Simulation summary

compound	space group	theory	remark	result
NbS6Ta2W	R3	HSE	-	conventional cell volume (hexagonal axes, Z = 3) 520.2 Å³
AgAuBaSeSiTe3	P1	HSE	-	conventional cell volume 254.2 Å³; number of formula units Z 1
CdCs2H6Pd	Fm-3m	r²SCAN	-	conventional cell volume 732.0 Å³; number of atoms in the cell 40
BaCo3O5Sr	Imm2	GGA-PBEsol	-	conventional cell volume (20 atoms) 251.3 Å³
NaBrCl4	P4/mbm	r²SCAN	-	conventional cell volume 322.8 Å³; number of formula units Z 2
NSr3	P63/mcm	rev-vdW-DF2	-	conventional cell volume (Z = 2) 288.5 Å³; volume per atom 36.06 Å³
SnPtTe4	P2/m	DFT-LDA	-	conventional cell volume (6 atoms) 161.5 Å³
CuIn2N5Si2	P21	r2SCAN+rVV10	-	conventional cell volume 232.8 Å³; number of formula units Z 2; volume per atom 11.64 Å³
GaGd3O	Pm-3m	MACE-MPA-0 (machine-learned potential)	not the ground state	conventional cell volume 110.2 Å³; number of atoms in the cell 5
PbSnTe2	Pmm2	GGA-PBEsol	-	conventional cell volume 385.0 Å³; number of atoms in the cell 12; volume per atom 32.08 Å³
AlAs3GaIn	Cc	GFN1-xTB (tight binding)	-	conventional cell volume 564.3 Å³; number of formula units Z 4
Ag2InZr	P2/m	BEEF-vdW	-	conventional cell volume (Z = 1) 84.64 Å³; volume per atom 21.16 Å³
N2ScTi	R-3m	r²SCAN	-	conventional cell volume (hexagonal axes, Z = 3) 123.6 Å³; volume per atom 10.30 Å³
rock-salt zinc oxide	-	r²SCAN	-	conventional cell volume (8 atoms) 77.68 Å³
AsFGeS3	C2/m	r2SCAN+rVV10	-	conventional cell volume 1089 Å³; number of formula units Z 8; volume per atom 22.68 Å³
Ag3C6CoN6	P-31m	GGA-PBEsol	-	conventional cell volume (Z = 1) 284.6 Å³
Al2As3Ga	Cmc21	GFN1-xTB (tight binding)	-	conventional cell volume 538.1 Å³; number of formula units Z 4; volume per atom 22.42 Å³
AuF6Ta	P42/mcm	PET-MAD-S 1.6 (machine-learned potential)	-	conventional cell volume (16 atoms) 236.7 Å³
CuPd6Sb2	P-62m	r²SCAN	-	conventional cell volume 146.2 Å³; number of formula units Z 1
ordered Ga0.5Al0.5Sb	P-4m2	SCAN	-	conventional cell volume 116.2 Å³; number of atoms in the cell 4
HfIr3Mg2	Cmmm	r²SCAN	-	conventional cell volume 373.7 Å³; number of formula units Z 4
Fe2Ni3Al	P4/mmm	r²SCAN	-	conventional cell volume (Z = 2) 137.3 Å³; volume per atom 11.44 Å³
Mo2Se6Ti	P-3m1	rev-vdW-DF2	-	conventional cell volume 184.9 Å³; number of atoms in the cell 9
zinc germanium arsenide (ZnGeAs2)	C2	HSE	-	conventional cell volume 181.9 Å³; number of formula units Z 2
Al7Co4Cu3	P3m1	EAM (force field)	doubtful: it relaxed to a cell whose proportions differ from the given one's by over 8%	conventional cell volume (Z = 1) 195.0 Å³
scandium oxide (Sc2O3)	R-3c	GGA-PBEsol	-	conventional cell volume (hexagonal axes, Z = 6) 347.2 Å³
AlGaN2	R3m	PET-OMat-S (machine-learned potential)	-	conventional cell volume (hexagonal axes) 134.4 Å³; number of formula units Z 3
Zn2SnS4	I-4	r2SCANh	-	conventional cell volume 313.0 Å³; number of formula units Z 2; volume per atom 22.36 Å³
Mg4Al	Immm	GGA-PBEsol	-	conventional cell volume (Z = 2) 211.0 Å³
TaO2F	P4/mmm	SevenNet-l3i5 (machine-learned potential)	-	conventional cell volume 62.16 Å³; number of formula units Z 1
AsLaNNi2	Cmcm	r2SCAN-L	-	conventional cell volume 294.2 Å³; number of formula units Z 4
scandium disilicide (ScSi2)	P21/m	r²SCAN	-	conventional cell volume 101.1 Å³; number of atoms in the cell 6